At the HSE level, MgY2 (#139) (lattice parameters set to MgLa2 values) shows an elastic constant C13 of 16.54 GPa, an elastic constant C33 of 44.86 GPa, an elastic constant C44 of 36.83 GPa, a Poisson's ratio (Hill average) of 0.133, a longitudinal speed of sound in a polycrystal of 4.210 km/s and a transverse speed of sound in a polycrystal of 2.740 km/s. At the GGA-PBEsol level, ZrCuAg (I4mm) shows an elastic constant C13 of 117.6 GPa, an elastic constant C33 of 188.5 GPa, an elastic constant C44 of 58.29 GPa, a Drude plasma energy (mean over directions) of 2.713 eV, a Drude plasma energy (in the basal plane) of 3.068 eV and a Drude plasma energy (along c) of 1.803 eV.